a learned potential, harmonic, on a structure that the potential relaxed and DFT didn't predicts that orthorhombic Hf-Al compound Hf$_2$Al$_3$ (Fdd2, no. 43) has an edge ratio ν$_{high}$/ν$_{low}$ of the lowest-lying vibrational band gap predicted by an ML potential (1 for a gapless spectrum) of 1.4, a zero-point energy from a machine-learned potential of 39.4 meV atom⁻¹ and a vibrational entropy at 298 K by a learned potential of 146.0 J/(mol K). PBEsol+DMFT gives trigonal Ru-Rh-Pt compound Ru$_3$RhPt$_2$ (P3m1, no. 156) a linear specific heat coefficient γ of 17.430 mJ/(mol K²). PBEsol+DMFT predicts that trigonal ordered Ta$_{1.5}$Nb$_{0.5}$HfC$_3$ (P3m1, no. 156) has a linear specific heat coefficient γ of 3.954 mJ/(mol K²). PBEsol+DMFT gives Co2PdNi2 (R-3m) a linear specific heat coefficient γ of 88.55 mJ/(mol K²). DFT (r2SCAN) gives Rh2AuAl8 (C2/m) an energy above the convex hull of 112 meV atom⁻¹, a cohesive energy of 4.44 eV atom⁻¹, a density of states at the Fermi energy of 0.18 per eV per atom, a γ$_{band}$ of 4.7 mJ/(mol K²), a mass per unit volume of 6.08 g/cm³ and a formation energy with SOC of -0.536 eV atom⁻¹. PBEsol+DMFT predicts that trigonal Ni-Pt compound Ni$_2$Pt (P$\bar{3}$m1, no. 164) (in the unit cell of Ir$_2$Pt) has a linear specific heat coefficient γ of 81.60 mJ/(mol K²). PET-OMAD-S (machine-learned potential) predicts that trigonal barium disilicide (BaSi2) has a linear CTE α$_{avg}$ (300 K) of 7.374 ppm/K, a mean Gruneisen parameter ⟨γ⟩ (300 K) of 0.726, an isobaric heat capacity C$_p$ at T = 300 K of 68.64 J/(mol K) and a S(298.15 K) of 95.64 J/(mol K). In the lab, BaSi2 (Pnma) shows a linear thermal expansion coefficient of 8.4 10⁻⁶/K (300 to 1373 K). DFT (r2SCAN) gives monoclinic ruthenium platinum arsenide RuPtAs$_6$ (C2/m, no. 12) an energy above the convex hull of 0.0 meV atom⁻¹, a cohesive energy of 4.06 eV atom⁻¹, a density of states at the Fermi energy of 0.005 per eV per atom, a γ$_{band}$ of 0.088 mJ/(mol K²), a mass per unit volume of 7.94 g/cm³ and a formation energy with SOC of -0.410 eV atom⁻¹.